Computed values

zinc tungstate (P2/c)
functional: HSE06+D3
remark: the highest of several in any direction
LO phonon frequency at Γ: 938 cm^-1

3R-copper indium oxide
functional: r2SCANh
remark: the highest of several in any direction
LO phonon frequency at Γ: 731 cm^-1

rubidium chlorate (R3m)
functional: B3LYP
remark: the highest of several in any direction
LO phonon frequency at Γ: 1012 cm^-1